First-principles data

HISS gives NiK2Sr2O2Te2 (space group I4/mmm, tetragonal) (remark: not the ground state) a volume of the conventional unit cell (18 atoms) of 422.7 Å³.
PBE gives Ni2TiMg5Sc2 (space group P4/mmm, tetragonal) a volume of the conventional unit cell (Z = 1) of 197.0 Å³.
PBEsol predicts that In2Al3P2As3 (space group R3m) has a volume of the conventional unit cell (hexagonal axes) of 715.8 Å³ and a number of formula units Z of 3.
optB88-vdW predicts that RuTi (space group R-3m, rhombohedral) has a volume of the conventional unit cell (hexagonal axes, Z = 3) of 87.83 Å³.
r2SCAN gives VNbNaScO7 (space group P1, triclinic) a volume of the conventional unit cell of 153.1 Å³ and a number of formula units Z of 1.
r2SCAN predicts that C40 TiSi2 has a volume of the conventional unit cell (Z = 3) of 125.8 Å³ and a volume per atom of 13.98 Å³.
r2SCAN+rVV10 gives Ir2Y5O12 (space group C2/m, monoclinic) a volume of the conventional unit cell of 498.9 Å³ and a number of atoms in the cell of 38.
PBEsol gives Al2NiIr2Ru3 (space group P4/mmm, tetragonal) a volume of the conventional unit cell of 104.8 Å³, a number of formula units Z of 1 and a volume per atom of 13.10 Å³.